Computed values

DFT-PBEsol run on Nb4Pt3Rh (Pmmm, orthorhombic) finished: cell volume V (8 atoms) = 125.6 Å³
PBE+D3(BJ) run on CdCl2 (R-3m, rhombohedral) finished: cell volume V (hexagonal axes) = 225.1 Å³, number of formula units Z = 3
DFT-PBE run on RbBr (P63/mmc, hexagonal) finished: unit-cell volume (4 atoms) = 212.6 Å³
MACE-MPA-0 (machine-learned potential) run on Al2AsPO8 (I-4) finished: cell volume (Z = 4) = 811.0 Å³
DFT-HSE06 run on Zr3Mn2Pd (P4/mmm, tetragonal) finished: unit-cell volume = 101.3 Å³, number of formula units Z = 1
DFT-PBEsol run on Ag4SiGeS6 (Cm) (remark: doubtful: it relaxed to a cell whose proportions differ from the given one's by over 8%) finished: unit cell volume = 504.7 Å³, number of formula units Z = 2
DFT-r2SCAN run on wurtsalt ZnZrN2 finished: cell volume V = 49.25 Å³, number of formula units Z = 1
PET-OMAD-S (machine-learned potential) run on L12 TiAl3 (Pm-3m, cubic) finished: unit cell volume = 61.58 Å³, number of atoms in the cell = 4, volume per atom = 15.39 Å³